Formula & Theory & Unit-cell volume [Å³] & Number of formula units Z \\
\hline
pyrite-type ruthenium ditelluride & GGA-PBEsol & 259.2 & 4 \\